DFT results

r2SCAN + spin-orbit coupling gives electron transport in C2H3CuN4 (space group P21/c, monoclinic) a Seebeck coefficient at 900 K (doping 1e+18 per cm³) of -723 μV/K, a Seebeck coefficient at 900 K (doping 1e+19 per cm³) of -525 μV/K, a Seebeck coefficient at 900 K (doping 1e+20 per cm³) of -327 μV/K and a Seebeck coefficient at 900 K (doping 1e+21 per cm³) of -135 μV/K. HSE06 + spin-orbit coupling predicts that electron transport in AgBO2 (silver metaborate) (space group I-42d, tetragonal) has a Seebeck coefficient at 900 K (doping 1e+18 per cm³) of -544 μV/K, a Seebeck coefficient at 900 K (doping 1e+19 per cm³) of -347 μV/K and a Seebeck coefficient at 900 K (doping 1e+20 per cm³) of -164 μV/K. r2SCAN + spin-orbit coupling predicts that electrons in AuAlS2 (space group P63/mmc) has a Seebeck coefficient at 900 K (doping 1e+18 per cm³) of -584 μV/K, a Seebeck coefficient at 900 K (doping 1e+19 per cm³) of -387 μV/K, a Seebeck coefficient at 900 K (doping 1e+20 per cm³) of -199 μV/K and a Seebeck coefficient at 900 K (doping 1e+21 per cm³) of -68 μV/K. r2SCAN + spin-orbit coupling gives electrons in Na2PtO2 (space group Immm) a Seebeck coefficient at 900 K (doping 1e+18 per cm³) of -790 μV/K, a Seebeck coefficient at 900 K (doping 1e+19 per cm³) of -592 μV/K, a Seebeck coefficient at 900 K (doping 1e+20 per cm³) of -395 μV/K and a Seebeck coefficient at 900 K (doping 1e+21 per cm³) of -206 μV/K. r2SCAN + spin-orbit coupling gives electron transport in LaLiGe2 (space group Pnma, orthorhombic) (remark: The undoped crystal's own electrons and holes change the coefficient by 10 μV/K or more up to 10²¹ per cm³ at 300 K, up to 10²¹ at 600 K and up to 10²¹ at 900 K, and the second set's often at heavier doping and lower temperature too. Those values, of which some even have their sign reversed, hang on the overlap, and on giving electrons and holes the same relaxation time. r2SCAN can close a real gap. HSE06 gives these bands no gap) a Seebeck coefficient at 900 K (doping 1e+18 per cm³) of -5 μV/K, a Seebeck coefficient at 900 K (doping 1e+19 per cm³) of -5 μV/K, a Seebeck coefficient at 900 K (doping 1e+20 per cm³) of -6 μV/K and a Seebeck coefficient at 900 K (doping 1e+21 per cm³) of -17 μV/K. r2SCAN + spin-orbit coupling gives positive charge carriers (holes) in AuSbO3 (space group C2/m, monoclinic) (remark: The undoped crystal's own electrons and holes change the coefficient by 10 μV/K or more up to 10²⁰ per cm³ at 300 K, up to 10²⁰ at 600 K and up to 10²¹ at 900 K, and the second set's often at heavier doping and lower temperature too. Those values, of which some even have their sign reversed, hang on the overlap, and on giving electrons and holes the same relaxation time. r2SCAN can close a real gap. HSE06 gives these bands a gap of 0.44 eV) a Seebeck coefficient at 900 K (doping 1e+18 per cm³) of -33 μV/K, a Seebeck coefficient at 900 K (doping 1e+19 per cm³) of -29 μV/K, a Seebeck coefficient at 900 K (doping 1e+20 per cm³) of 2 μV/K and a Seebeck coefficient at 900 K (doping 1e+21 per cm³) of 88 μV/K. HSE06 + spin-orbit coupling predicts that electron transport in nitrate of potash-IV (remark: The electrons are so heavy that they may hop rather than move in bands, which the calculation assumes) has a Seebeck coefficient at 900 K (doping 1e+18 per cm³) of -820 μV/K, a Seebeck coefficient at 900 K (doping 1e+19 per cm³) of -621 μV/K, a Seebeck coefficient at 900 K (doping 1e+20 per cm³) of -423 μV/K and a Seebeck coefficient at 900 K (doping 1e+21 per cm³) of -222 μV/K. r2SCAN + spin-orbit coupling gives positive charge carriers (holes) in IrSc3O6 (space group R-3, rhombohedral) (remark: The holes are so heavy that they may hop rather than move in bands, which the calculation assumes) a Seebeck coefficient at 900 K (doping 1e+18 per cm³) of 834 μV/K, a Seebeck coefficient at 900 K (doping 1e+19 per cm³) of 636 μV/K, a Seebeck coefficient at 900 K (doping 1e+20 per cm³) of 437 μV/K and a Seebeck coefficient at 900 K (doping 1e+21 per cm³) of 235 μV/K. r2SCAN + spin-orbit coupling predicts that electron transport in Rh8Sr3B6 (space group Fmmm, orthorhombic) (remark: The undoped crystal's own electrons and holes change the coefficient by 10 μV/K or more up to 10²¹ per cm³ at 300 K, up to 10²¹ at 600 K and up to 10²¹ at 900 K, and the second set's often at heavier doping and lower temperature too. Those values, of which some even have their sign reversed, hang on the overlap, and on giving electrons and holes the same relaxation time. r2SCAN can close a real gap. HSE06 gives these bands no gap) has a Seebeck coefficient at 900 K (doping 1e+18 per cm³) of 2 μV/K, a Seebeck coefficient at 900 K (doping 1e+19 per cm³) of 2 μV/K, a Seebeck coefficient at 900 K (doping 1e+20 per cm³) of 3 μV/K and a Seebeck coefficient at 900 K (doping 1e+21 per cm³) of 8 μV/K. r2SCAN + spin-orbit coupling predicts that electron transport in K2Zn(H2P2O7)2·2H2O (space group P-1, triclinic) has a Seebeck coefficient at 900 K (doping 1e+18 per cm³) of -552 μV/K, a Seebeck coefficient at 900 K (doping 1e+19 per cm³) of -355 μV/K and a Seebeck coefficient at 900 K (doping 1e+20 per cm³) of -170 μV/K. r2SCAN + spin-orbit coupling predicts that electron transport in CdCa2As2 (space group Cmc21, orthorhombic) has a Seebeck coefficient at 900 K (doping 1e+18 per cm³) of -610 μV/K, a Seebeck coefficient at 900 K (doping 1e+19 per cm³) of -415 μV/K, a Seebeck coefficient at 900 K (doping 1e+20 per cm³) of -239 μV/K and a Seebeck coefficient at 900 K (doping 1e+21 per cm³) of -103 μV/K. HSE06 + spin-orbit coupling predicts that positive charge carriers (holes) in MgK2B4N4H20 (space group I41/a, tetragonal) (remark: The holes are so heavy that they may hop rather than move in bands, which the calculation assumes) has a Seebeck coefficient at 900 K (doping 1e+18 per cm³) of 815 μV/K, a Seebeck coefficient at 900 K (doping 1e+19 per cm³) of 616 μV/K, a Seebeck coefficient at 900 K (doping 1e+20 per cm³) of 418 μV/K and a Seebeck coefficient at 900 K (doping 1e+21 per cm³) of 218 μV/K. HSE06 + spin-orbit coupling predicts that positive charge carriers (holes) in double perovskite SnMgLa2O6 has a Seebeck coefficient at 900 K (doping 1e+18 per cm³) of 815 μV/K, a Seebeck coefficient at 900 K (doping 1e+19 per cm³) of 617 μV/K, a Seebeck coefficient at 900 K (doping 1e+20 per cm³) of 420 μV/K and a Seebeck coefficient at 900 K (doping 1e+21 per cm³) of 235 μV/K. HSE06 + spin-orbit coupling gives positive charge carriers (holes) in low clinoenstatite magnesium metasilicate (remark: The holes are so heavy that they may hop rather than move in bands, which the calculation assumes) a Seebeck coefficient at 900 K (doping 1e+18 per cm³) of 802 μV/K, a Seebeck coefficient at 900 K (doping 1e+19 per cm³) of 604 μV/K, a Seebeck coefficient at 900 K (doping 1e+20 per cm³) of 406 μV/K and a Seebeck coefficient at 900 K (doping 1e+21 per cm³) of 207 μV/K. r2SCAN + spin-orbit coupling predicts that electron transport in PtLa2O4 (space group Cmce, orthorhombic) (remark: The undoped crystal's own electrons and holes change the coefficient by 10 μV/K or more up to 10¹⁸ per cm³ at 600 K and up to 10¹⁹ at 900 K, and the second set's often at heavier doping and lower temperature too. Those values hang on the gap, and on giving electrons and holes the same relaxation time. r2SCAN usually makes a gap too narrow. HSE06 gives these bands a gap of 1.76 eV) has a Seebeck coefficient at 900 K (doping 1e+18 per cm³) of -154 μV/K, a Seebeck coefficient at 900 K (doping 1e+19 per cm³) of -307 μV/K, a Seebeck coefficient at 900 K (doping 1e+20 per cm³) of -332 μV/K and a Seebeck coefficient at 900 K (doping 1e+21 per cm³) of -130 μV/K. HSE06 + spin-orbit coupling gives electron transport in SrBaTe4 (space group P4/nbm, tetragonal) a Seebeck coefficient at 900 K (doping 1e+18 per cm³) of -567 μV/K, a Seebeck coefficient at 900 K (doping 1e+19 per cm³) of -552 μV/K, a Seebeck coefficient at 900 K (doping 1e+20 per cm³) of -359 μV/K and a Seebeck coefficient at 900 K (doping 1e+21 per cm³) of -176 μV/K. r2SCAN + spin-orbit coupling predicts that positive charge carriers (holes) in B2 rhodium aluminide (remark: The undoped crystal's own electrons and holes change the coefficient by 10 μV/K or more up to 10²¹ per cm³ at 300 K, up to 10²¹ at 600 K and up to 10²¹ at 900 K, and the second set's often at heavier doping and lower temperature too. Those values, of which some even have their sign reversed, hang on the overlap, and on giving electrons and holes the same relaxation time. HSE06 gives these bands no gap) has a Seebeck coefficient at 900 K (doping 1e+18 per cm³) of -13 μV/K, a Seebeck coefficient at 900 K (doping 1e+19 per cm³) of -13 μV/K, a Seebeck coefficient at 900 K (doping 1e+20 per cm³) of -13 μV/K and a Seebeck coefficient at 900 K (doping 1e+21 per cm³) of -11 μV/K. HSE06 + spin-orbit coupling predicts that holes in ThAs2 (space group Pnma) has a Seebeck coefficient at 900 K (doping 1e+18 per cm³) of 35 μV/K, a Seebeck coefficient at 900 K (doping 1e+19 per cm³) of 37 μV/K, a Seebeck coefficient at 900 K (doping 1e+20 per cm³) of 58 μV/K and a Seebeck coefficient at 900 K (doping 1e+21 per cm³) of 62 μV/K. r2SCAN + spin-orbit coupling gives holes in Ga2Te3 (space group Cc) (remark: The undoped crystal's own electrons and holes change the coefficient by 10 μV/K or more up to 10¹⁸ per cm³ at 900 K, and the second set's often at heavier doping and lower temperature too. Those values hang on the gap, and on giving electrons and holes the same relaxation time. r2SCAN usually makes a gap too narrow. HSE06 gives these bands a gap of 1.15 eV) a Seebeck coefficient at 900 K (doping 1e+18 per cm³) of 317 μV/K, a Seebeck coefficient at 900 K (doping 1e+19 per cm³) of 390 μV/K, a Seebeck coefficient at 900 K (doping 1e+20 per cm³) of 216 μV/K and a Seebeck coefficient at 900 K (doping 1e+21 per cm³) of 87 μV/K. r2SCAN + spin-orbit coupling gives electron transport in ScSi4B18C (space group C2/m, monoclinic) (remark: The undoped crystal's own electrons and holes change the coefficient by 10 μV/K or more up to 10¹⁸ per cm³ at 900 K, and the second set's often at heavier doping and lower temperature too. Those values hang on the gap, and on giving electrons and holes the same relaxation time. r2SCAN usually makes a gap too narrow) a Seebeck coefficient at 900 K (doping 1e+18 per cm³) of -562 μV/K, a Seebeck coefficient at 900 K (doping 1e+19 per cm³) of -488 μV/K, a Seebeck coefficient at 900 K (doping 1e+20 per cm³) of -300 μV/K and a Seebeck coefficient at 900 K (doping 1e+21 per cm³) of -141 μV/K. r2SCAN + spin-orbit coupling gives positive charge carriers (holes) in CaC2O2N2 (calcium cyanate) (space group R3c, rhombohedral) a Seebeck coefficient at 900 K (doping 1e+18 per cm³) of 810 μV/K, a Seebeck coefficient at 900 K (doping 1e+19 per cm³) of 611 μV/K, a Seebeck coefficient at 900 K (doping 1e+20 per cm³) of 412 μV/K and a Seebeck coefficient at 900 K (doping 1e+21 per cm³) of 210 μV/K. r2SCAN + spin-orbit coupling predicts that electron transport in V2ErK3O8 (space group P-3m1, trigonal) has a Seebeck coefficient at 900 K (doping 1e+18 per cm³) of -770 μV/K, a Seebeck coefficient at 900 K (doping 1e+19 per cm³) of -572 μV/K, a Seebeck coefficient at 900 K (doping 1e+20 per cm³) of -375 μV/K and a Seebeck coefficient at 900 K (doping 1e+21 per cm³) of -186 μV/K. HSE06 + spin-orbit coupling predicts that positive charge carriers (holes) in PtS (platinous sulfide) (space group P42/mmc, tetragonal) has a Seebeck coefficient at 900 K (doping 1e+18 per cm³) of 720 μV/K, a Seebeck coefficient at 900 K (doping 1e+19 per cm³) of 523 μV/K, a Seebeck coefficient at 900 K (doping 1e+20 per cm³) of 333 μV/K and a Seebeck coefficient at 900 K (doping 1e+21 per cm³) of 174 μV/K. HSE06 + spin-orbit coupling predicts that electron transport in BiSr3N (space group Pm-3m, cubic) has a Seebeck coefficient at 900 K (doping 1e+18 per cm³) of -194 μV/K, a Seebeck coefficient at 900 K (doping 1e+19 per cm³) of -356 μV/K and a Seebeck coefficient at 900 K (doping 1e+20 per cm³) of -186 μV/K. r2SCAN + spin-orbit coupling gives electron transport in ThGeTe (space group I4/mmm, tetragonal) (remark: The undoped crystal's own electrons and holes change the coefficient by 10 μV/K or more up to 10²¹ per cm³ at 300 K, up to 10²¹ at 600 K and up to 10²¹ at 900 K, and the second set's often at heavier doping and lower temperature too. Those values hang on the overlap, and on giving electrons and holes the same relaxation time. r2SCAN can close a real gap. HSE06 gives these bands no gap) a Seebeck coefficient at 900 K (doping 1e+18 per cm³) of -12 μV/K and a Seebeck coefficient at 900 K (doping 1e+19 per cm³) of -13 μV/K. r2SCAN + spin-orbit coupling gives electron transport in Al3GaN4 (space group Pmn21, orthorhombic) a Seebeck coefficient at 900 K (doping 1e+18 per cm³) of -481 μV/K, a Seebeck coefficient at 900 K (doping 1e+19 per cm³) of -286 μV/K and a Seebeck coefficient at 900 K (doping 1e+20 per cm³) of -117 μV/K.